At the r²SCAN level, SrMgCu2Zn2 [P-3m1] shows an energy above hull of 18 meV/atom, a cohesive energy of 2.55 eV/atom, a states at Fermi level of 0.41 per eV per atom, an unenhanced Sommerfeld coefficient of 5.82 mJ/(mol K²) and a density of 5.29 g/cm³.
According to r²SCAN, Sc5Ge2Se2 [Cmce] has an energy above hull of 75 meV/atom, a cohesive energy of 4.94 eV/atom, a states at Fermi level of 0.59 per eV per atom, an unenhanced Sommerfeld coefficient of 12.42 mJ/(mol K²) and a density of 4.93 g/cm³.